DFT results

(001) BaPt4In6 surface (space group I-42m, No. 121), film thickness 10.0 Å | r²SCAN+D3(BJ)-ATM | WF: 4.10 eV
(110) Au2HfAl surface (space group Fm-3m, No. 225), outermost layer Au2HfAl, subsurface Au2HfAl | r2SCAN meta-GGA | WF: 4.65 eV
(10-10) ordered Sn0.5Ge0.5 surface (space group P6_3mc, No. 186), outermost layer SnGe, subsurface SnGe | r2SCAN meta-GGA | WF: 4.30 eV
(0001) Hf2Te3 surface (space group R-3, No. 148) | r²SCAN+rVV10 | WF: 3.51 eV
Mg4Pt2GaGe, (11-20) thin film, ~11 Å thick, indexed on the ordered crystal's axes | WC | WF: 3.97 eV
(010) TaGa2 surface (space group Cmcm, No. 63), outermost layer Ta, subsurface Ga | r2SCAN meta-GGA | WF: 3.94 eV
(10-10) MgPdGa surface (space group P-62m, No. 189), film thickness 14.9 Å | HSE06 hybrid DFT | WF: 4.22 eV
(110) Mn5Sn7 surface (space group I4mm, No. 107), outermost layer a half-occupied layer of Sn, subsurface Sn | r2SCAN meta-GGA | WF: 4.47 eV
WMo2ReS8, ultrathin sheet, +2% uniaxial strain along the shortest lattice vector, other dimensions fixed | r²SCAN+rVV10 | WF: 4.35 eV
(100) Hf3NiSb7 surface (space group Pnma, No. 62), outermost layer Sb, subsurface Sb and Ni | r2SCAN meta-GGA | WF: 4.97 eV
(100) CaMgAu surface (space group Pnma, No. 62), outermost layer Ca, subsurface Mg | r2SCAN meta-GGA | WF: 2.81 eV
(111) KCu2S3 surface (space group Cmcm, No. 63) | r2SCAN meta-GGA | WF: 4.01 eV
(10-10) TaWGe surface (space group P-62m, No. 189), film thickness 6.1 Å | r²SCAN+SOC | WF: 4.70 eV
(102) Dy3TlS surface (space group Pnma, No. 62) | r²SCAN+rVV10 | WF: 3.69 eV
BaSrAuO3 (space group C2/m), (20-1) surface, ending in half a plane of Ba over SrAuO | r2SCAN meta-GGA | WF: 2.95 eV
(100) ZrRuRhAl surface (space group F-43m, No. 216), outermost layer RuRh, subsurface ZrAl | r2SCAN meta-GGA | WF: 3.95 eV
(001) TaVSi surface (space group Pnma, No. 62), film thickness 15.7 Å | HSE06 hybrid DFT | WF: 4.27 eV
(110) Mg2TiIr5B2 surface (space group P4/mbm, No. 127), outermost layer 2 Ir, subsurface Mg2Ir2B2 | r2SCAN meta-GGA | WF: 4.42 eV
Y3Au2In (space group P4/mmm), (001) surface, ending in Y over Au | r2SCAN meta-GGA | WF: 3.25 eV
(2-1-12) Lu6Ta3C8 surface (space group P-31m, No. 162) | r2SCAN meta-GGA | WF: 3.60 eV
(211) Heusler LuPd2In surface | r2SCAN meta-GGA | WF: 3.72 eV
CaSn3 (space group Pm-3m), (221) surface | r2SCAN meta-GGA | WF: 3.68 eV
(02-21) MoTc surface (space group P-3m1, No. 164) | r²SCAN+rVV10 | WF: 4.00 eV
SrGa2Al (space group Pnma), (010) surface, 10.4 Å film | HSE06 hybrid DFT | WF: 3.70 eV